First-principles data

Compound	Space group	System	Functional	Remark	Result	experiment
AlTeS$_3$	P2$_1$/c, #14	-	r2SCAN+rVV10	-	m$_h$* along [101] 0.098 m_0; m$_h$* along [10$\bar{1}$] 5.5 m_0; hole effective mass along the b axis 6.4 m_0	-
ZrSr$_6$O$_8$	Fm$\bar{3}$m, #225	H interstitial	HSE06	-	(+/-) defect level above the top of the valence band 3.80 eV; (+/-) defect level below the bottom of the conduction band 1.50 eV	-
BaBiO$_5$N	Cm, #8	-	r2SCAN	-	upper bound on the polarization switching barrier 649 meV per atom; upper bound on the ideal switching field 280 MV/cm; energy of the nonpolar reference structure relative to the polar phase 649 meV per atom	-
rock-salt PbS	-	+1% biaxial strain parallel to (111)	r2SCAN	-	theoretical lowest direct band-gap energy E$_{dir}$ 0.699 eV	unstrained PbS (rocksalt, Fm-3m): smallest direct gap 0.41 eV (300 K, direct)
α-PbO	-	+1% uniaxial deformation along [100]	r2SCAN+rVV10	-	m$_e$* 0.32 m_0	-
Ni$_2$Ti	Cmcm, #63	-1% uniaxial deformation along [010]	SevenNet-0 (machine-learned potential)	-	min. optical phonon freq. at Γ (imag. as negative) 116.3 cm⁻¹	-
MgCaS$_2$	R$\bar{3}$m, #166	free holes	r2SCAN + spin-orbit coupling	-	maximum S²σ/τ at 300 K 9.8 ×10¹⁰ W/(m K² s); maximum S²σ/τ at 600 K 30 ×10¹⁰ W/(m K² s); maximum S²σ/τ at 900 K 51 ×10¹⁰ W/(m K² s)	-
wurtzite AlN	P6$_3$mc, #186	vacancy–Be defect pair (Va$_{Al}$–Be$_{Al}$)	HSE06	Be_Al–v_Al(+1) can rearrange into a lower defect; the host may rearrange around Be_Al–v_Al(+1); Be_Al–v_Al can rearrange into a lower defect; v_Al can rearrange into a lower defect	binding energy for Be$_{Al}$ (q = 0) + Va$_{Al}$ (q = +1) → (Be$_{Al}$–Va$_{Al}$) (q = +1) (isolated defects minus complex) 1.17 eV	-